First-principles data

ScTi2N3 (P-3m1), element: Ti; a learned potential, harmonic, at constant volume, without any electrons' part, on a structure that the potential relaxed and DFT didn't; lattice specific heat Cv at 298 K (harmonic phonons, ML potential): 106.8 J/(mol K)
La3Ag2Zn3 (Cmcm, no. 63); DFT (r2SCAN); E above hull: 25 meV per atom; crystal binding energy relative to isolated atoms: 3.07 eV atom⁻¹; electronic DOS g(EF): 0.97 per eV per atom; unenhanced Sommerfeld coefficient γ: 18.32 mJ/(mol K²); ρ: 7.03 g/cm^3
Rb3Cu2Br5Cl2 (I4/mmm, no. 139); r²SCAN+rVV10; E above hull: 33 meV per atom; crystal binding energy relative to isolated atoms: 3.04 eV atom⁻¹; electronic DOS g(EF): 0.21 per eV per atom; unenhanced Sommerfeld coefficient γ: 6.0 mJ/(mol K²); ρ: 4.19 g/cm^3
SrCo2SbN (Cmcm, no. 63); DFT (r2SCAN); E above hull: 66 meV per atom; crystal binding energy relative to isolated atoms: 4.12 eV atom⁻¹; electronic DOS g(EF): 0.27 per eV per atom; unenhanced Sommerfeld coefficient γ: 3.15 mJ/(mol K²); ρ: 6.72 g/cm^3; formation energy per atom including spin-orbit coupling: -0.405 eV atom⁻¹